Computed values

Compound, Space group, Theory, Result
shannonite (Pb2O(CO3)), -, r2SCAN, dE_g/dP -21.9 meV/GPa; calculated dE_g/d ln V 0.36 eV; calculated derivative of the smallest direct gap with respect to ln V 0.10 eV; bulk modulus B 16.5 GPa
Cu2FeSiS4, I-42m, r2SCAN, "dE_g/dP -9.2 meV/GPa; calculated dE_g/d ln V 0.80 eV; calculated derivative of the smallest direct gap with respect to ln V 0.95 eV; volume dependence of the magnetic moment, ∂ln m/∂ln V 0.13; bulk modulus B 86.8 GPa"
C14H9CuN6S, P-1, r2SCAN+rVV10, dE_g/dP -7.3 meV/GPa; calculated dE_g/d ln V 0.10 eV; calculated derivative of the smallest direct gap with respect to ln V 0.10 eV; bulk modulus B 13.9 GPa
MgMnSiO4, Pnma, r2SCAN+U, "dE_g/dP 3.1 meV/GPa; calculated dE_g/d ln V -0.39 eV; calculated derivative of the smallest direct gap with respect to ln V -0.24 eV; volume dependence of the magnetic moment, ∂ln m/∂ln V 0.06; bulk modulus B 127 GPa"